Computed values

Q: What does optB86b-vdW give for rhombohedral TlSbO₃ (space group R3̄)?
A: The formation energy per atom is -1.3 eV atom⁻¹.